{"formula": "FeB2", "sg": "Pnma", "xc": "r2SCAN", "mean energy of the longitudinal polar phonons [meV]": 77}
{"formula": "LaAsS3", "sg": "Pna2_1", "xc": "r2SCAN", "mean energy of the longitudinal polar phonons [meV]": 31}
{"formula": "ordered Ga0.8Al0.2Sb", "sg": "R3m", "xc": "r²SCAN+rVV10 and r²SCAN", "mean energy of the longitudinal polar phonons [meV]": 30}
{"formula": "SrAl2S4", "sg": "Fddd", "xc": "r2SCAN", "mean energy of the longitudinal polar phonons [meV]": 37}
{"formula": "Mg2GaSbN4", "sg": "Pmn2_1", "xc": "r2SCAN", "mean energy of the longitudinal polar phonons [meV]": 85}
{"formula": "SrZnAsO", "sg": "P-3m1", "xc": "r2SCAN", "mean energy of the longitudinal polar phonons [meV]": 44}
{"formula": "Zn2WO4", "sg": "C2/c", "xc": "r²SCAN+U", "mean energy of the longitudinal polar phonons [meV]": 47}
{"formula": "SrLaAgTe3", "sg": "Cmcm", "xc": "r²SCAN+rVV10 and r²SCAN", "mean energy of the longitudinal polar phonons [meV]": 17}
{"formula": "LaCuOSe", "sg": "P4/nmm", "xc": "r2SCAN", "mean energy of the longitudinal polar phonons [meV]": 36}
{"formula": "Sr2Ta2O7", "sg": "C2/m", "xc": "r2SCAN", "mean energy of the longitudinal polar phonons [meV]": 59}
{"formula": "AuRhS2", "sg": "R-3m", "xc": "r2SCAN", "mean energy of the longitudinal polar phonons [meV]": 12}
{"formula": "SiAs4Se8", "sg": "F-43m", "xc": "r²SCAN+rVV10 and r²SCAN", "mean energy of the longitudinal polar phonons [meV]": 22}